Task: estimate the r2SCAN result for Mg4GeSiO8 in P3m1.
Answer: volume of the conventional unit cell (14 atoms) 149.1 Å³

Task: estimate the SevenNet-l3i5 (machine-learned potential) result for Na$_{2}$LiF$_{6}$ in P321 (remark: doubtful: it relaxed to a cell whose proportions differ from the given one's by over 8%).
Answer: volume of the conventional unit cell 111.7 Å³ and number of atoms in the cell 9